Calculated properties

Co6GaAl5 (Cmmm) by r²SCAN -> constant-volume heat capacity (Cv, 50 K) 23 J/(mol K), constant-volume heat capacity (Cv, 100 K) 109 J/(mol K), constant-volume heat capacity (Cv, 200 K) 220 J/(mol K), constant-volume heat capacity (Cv, 298 K) 259 J/(mol K), constant-volume heat capacity (Cv, 600 K) 288 J/(mol K), constant-volume heat capacity (Cv, 1000 K) 295 J/(mol K)
ZrCoPt2 (I4/mmm) by PBEsol+DMFT -> Sommerfeld coefficient γ 65.48 mJ/(mol K²)
Ca1 Ga1 Rh1 (Pnma) by r²SCAN -> energy above hull (E_hull) 34 meV per atom, atomisation energy per atom 4.18 eV atom⁻¹, DOS(EF) 0.41 per eV per atom, unrenormalised electronic heat capacity coefficient 2.88 mJ/(mol K²), density 6.12 g/cm3
Ca1 Ir1 P2 Ru1 (P3221) by r²SCAN -> energy above hull (E_hull) 43 meV per atom, atomisation energy per atom 5.44 eV atom⁻¹, DOS(EF) 0.32 per eV per atom, unrenormalised electronic heat capacity coefficient 3.80 mJ/(mol K²), density 7.45 g/cm3, spin-orbit-corrected formation energy per atom -0.975 eV atom⁻¹